Simulation summary

| Formula | Functional | Remark | Volumetric mass density of the gate dielectric [g/cm^3] | ion-clamped dielectric constant of the insulator |
|---|---|---|---|---|
| a-Ta$_{0.6}$Nd$_{0.4}$O$_{1.28}$N$_{0.55}$ gate dielectric on 4H-SiC | r²SCAN | a learned potential made the glass | 7.68 | 4.96 |
| a-Si$_{0.6}$Al$_{0.4}$O$_{1.8}$ gate dielectric on indium arsenide | r²SCAN | a learned potential made the glass; this method failed its lab check | 2.327 | 2.228 |
| a-Ta$_2$O$_5$ gate dielectric on silicon | r²SCAN | a learned potential made the glass; this method failed its lab check | 6.855 | 3.909 |
| a-Al$_2$Hf$_2$O$_7$ gate dielectric on gallium nitride | r²SCAN | a learned potential made the glass | 6.54 | 3.52 |
| a-Ti$_{0.6}$Si$_{0.4}$O$_2$ gate dielectric on silicon | r²SCAN | a learned potential made the glass; this method failed its lab check | 2.701 | 3.243 |
| a-Al$_2$Be$_2$O$_5$ gate dielectric on 4H-SiC | r²SCAN | a learned potential made the glass | 2.587 | 2.564 |
| a-Zn$_{0.7}$Be$_{0.3}$O$_{0.61}$N$_{0.26}$ gate dielectric on germanium | r²SCAN | a learned potential made the glass; this method failed its lab check | 4.438 | 4.225 |
| a-Tm$_{0.6}$Ga$_{0.4}$O$_{1.5}$ gate dielectric on InGaAs$_2$ | r²SCAN | a learned potential made the glass; this method failed its lab check | 7.658 | 3.618 |
| a-In$_{0.8}$Hf$_{0.2}$O$_{1.6}$ gate dielectric on 4H-SiC | r²SCAN | a learned potential made the glass | 7.111 | 4.251 |
| a-Ga$_{0.7}$Hf$_{0.3}$O$_{1.65}$ gate dielectric on gallium nitride | r²SCAN | a learned potential made the glass | 6.268 | 3.545 |
| a-La$_2$Sr$_2$O$_5$ gate dielectric on gallium nitride | r²SCAN | a learned potential made the glass | 4.973 | 3.597 |
| amorphous Ta0.7Ca0.3O2.05 on 4H-SiC | r²SCAN | a learned potential made the glass | 6.231 | 3.615 |